DFT results

With Boltzmann equation in the hybrid HSE06, we obtain for tetragonal ordered BeSe0.5S0.5 [I-42d, no. 122] (temperature: 300) a directionally averaged HSE06 κ_L at 300 K of 60.0 W/m·K, a lattice thermal conductivity along the least conductive direction at 300 K (BTE, HSE06) of 57.12 W/m·K, a HSE06 Boltzmann-transport lattice thermal conductivity anisotropy (highest/lowest direction) at 300 K of 1.14, a mean ratio of phonon linewidth to phonon frequency at 300 K from the Boltzmann equation with HSE06 force constants of 0.27 % and a coherence fraction κ_C/κ_L at 300 K (HSE06, BTE) of 0.28 %.